At the r2SCAN+rVV10 level, Ti3GeO8 (space group C222, no. 21) shows a calculated E_g of 2.8 eV.
At the r2SCAN+rVV10 level, RbVP2S7 (space group C2, no. 5) shows a calculated E_g of 0.8 eV.